DFT results

compound & space group & method & electronic density of states at the Fermi level N(E$_{F}$) [per eV per atom] \\
\hline
Cu$_{2}$HgI$_{5}$ & P1 & r2SCAN+U+rVV10 & 0.26 \\
ZnIn$_{2}$GaSn$_{2}$ & Ibam & DFT (r2SCAN) & 0.44 \\
La$_{4}$Ga$_{2}$N & I4/mmm & DFT (r2SCAN) & 0.60 \\
TaS$_{4}$At & P-1 & r2SCAN+rVV10 & 0.034 \\
Ta10Ga6N & P-31m & DFT (r2SCAN) & 0.31 \\
CaRhIn$_{5}$ & P4/mmm & DFT (r2SCAN) & 0.33 \\
CaMnAgP & P4/nmm & DFT (r2SCAN) & 0.57 \\
YAu2Al & P63/mmc & DFT (r2SCAN) & 0.47 \\